| formula | space group | theory | cell volume V [Å³] | number of atoms in the cell | volume per atom [Å³] |
|---|---|---|---|---|---|
| La6Sn2BiSe3 | C2/m | r2SCAN+rVV10 | 770.4 | 24 | 32.10 |